## hcp Ru (P63/mmc), +1% uniaxial strain along [1-100]
EAM (force field) results
remark: without LO-TO splitting
highest optical phonon frequency at Γ: 321 cm⁻¹

## MgZnMnO4 (Imma)
r2SCAN+U results
remark: without LO-TO splitting
highest optical phonon frequency at Γ: 694 cm⁻¹

## lutetium cobalt germanide LuCo2Ge2 (I4/mmm), +3% [001] uniaxial strain, lateral dimensions fixed
r²SCAN results
remark: without LO-TO splitting
highest optical phonon frequency at Γ: 305 cm⁻¹

## ZnBeSi2N4 (I-4)
r²SCAN results
remark: without LO-TO splitting
highest optical phonon frequency at Γ: 895 cm⁻¹

## zinc phosphide ZnP2 (P-3m1)
r2SCAN+rVV10 results
remark: without LO-TO splitting
highest optical phonon frequency at Γ: 380 cm⁻¹

## C4H5BrN2O (P-1), at 4 gigapascals
rVV10 results
remark: without LO-TO splitting
highest optical phonon frequency at Γ: 3497 cm⁻¹

## Ti(N3)Cl3 (P-1)
r2SCAN+rVV10 results
remark: without LO-TO splitting
highest optical phonon frequency at Γ: 2215 cm⁻¹

## Au2B2Se3S (C2)
r²SCAN results
remark: has imaginary modes; without LO-TO splitting
highest optical phonon frequency at Γ: 589 cm⁻¹

## Ti6CN2 (P42/mnm)
r²SCAN results
remark: without LO-TO splitting
highest optical phonon frequency at Γ: 688 cm⁻¹

## bismuth gallium oxide BiGaO3 (R3c)
r2SCANh results
remark: without LO-TO splitting
highest optical phonon frequency at Γ: 711 cm⁻¹

## LaBrI2 (Cmcm), biaxial ε∥ = +1.5%, (010) plane
r2SCAN+D3(BJ) results
remark: without LO-TO splitting
highest optical phonon frequency at Γ: 159 cm⁻¹

## ordered Rb0.5K0.5F (R-3m)
PBEsol results
remark: without LO-TO splitting
highest optical phonon frequency at Γ: 250 cm⁻¹